Task: estimate the r2SCAN meta-GGA result for AlN (0001) contacted by Ru.
Answer: interface energy 2.92 J/m²

Q: What does r2SCAN meta-GGA give for N-terminated diamond (001) contacted by Ta$_{3}$B$_{4}$?
A: The interface energy is 2.95 J/m².

Task: estimate the r2SCAN meta-GGA result for N-terminated diamond (110) contacted by VRh$_{3}$.
Answer: interface energy 6.38 J/m²

Q: What does r2SCAN meta-GGA give for AlN (0001) contacted by ScH$_{2}$?
A: The interface energy is 1.67 J/m².

Task: estimate the r2SCAN meta-GGA result for BAs (001) contacted by Eu.
Answer: interface energy -2.44 J/m²

Task: estimate the r2SCAN meta-GGA result for BP (001) contacted by RhGa.
Answer: interface energy 1.03 J/m²

Q: What does r2SCAN meta-GGA give for Hf5Sn3 on InP(001)?
A: The interface energy is -0.19 J/m².

Q: What does r2SCAN meta-GGA give for GaN (10-10) contacted by Ru$_{2}$P?
A: The interface energy is 1.64 J/m².